First-principles data

rhombohedral AgSbTe2 in R-3m | DFT (PBEsol) | cell volume V (hexagonal axes): 323.5 Å³ | number of formula units Z: 3
rhombohedral CaLaO2 in R-3m | DFT (r2SCAN) | unit cell volume (hexagonal axes, 12 atoms): 185.0 Å³
Na4WO5 in C2/c | DFT (PBE) | conventional cell volume (Z = 4): 531.6 Å³
hexagonal In in P6_3/m | DFT (PBEsol) | volume of the conventional unit cell: 327.8 Å³ | number of atoms in the cell: 12 | volume per atom: 27.32 Å³
tetragonal MoCu2 in I4/mmm | DFT (PBEsol) | cell volume (Z = 2): 76.06 Å³ | volume per atom: 12.68 Å³
tetragonal LaNiZn in P4/nmm | DFT (PBEsol) | unit cell volume (Z = 2): 116.6 Å³
monoclinic SrIr2S4 in P2_1/m | r2SCANh | volume of the unit cell (14 atoms): 297.1 Å³
orthorhombic Zr3Pd2PtZn3In3 in Imm2 | DFT (PBEsol) | unit cell volume (Z = 2): 418.6 Å³
monoclinic RbTlIn2TeSe3 in C2 | r2SCAN+rVV10 | unit cell volume: 483.8 Å³ | number of formula units Z: 2 | volume per atom: 30.24 Å³
MnCuS2 in R-3m | PET-OMat-S (machine-learned potential) | conventional cell volume (hexagonal axes, 12 atoms): 203.6 Å³
cubic LiRbTe in F-43m | r2SCAN+rVV10 | unit-cell volume (12 atoms): 473.0 Å³
triclinic C12H14N4O6 in P-1 | r2SCAN+rVV10 | volume of the unit cell: 656.6 Å³ | number of formula units Z: 2